{"formula": "Y₂Mn₄SnSi₃", "sg": "Amm2, No. 38", "xc": "MS-B86bl", "volume of the unit cell [Å³]": 338.1, "number of atoms in the cell": 20}
{"formula": "V₅MoN₆", "sg": "P6̄2m, No. 189", "xc": "r2SCAN", "volume of the unit cell (12 atoms) [Å³]": 105.0}